Simulation summary

crystal & space group & functional & real part of the refractive index at 589 nm with the electric field perpendicular to c & c-axis refractive index at 589 nm \\
\hline
Cl$_{6}$IrNaRb & #149 & r2SCAN+rVV10 shifted to the HSE06 gap & 1.79 & 2.02 \\
CsP$_{2}$Pa & #166 & r2SCAN+rVV10 shifted to the HSE06 gap & 4.62 & 3.33 \\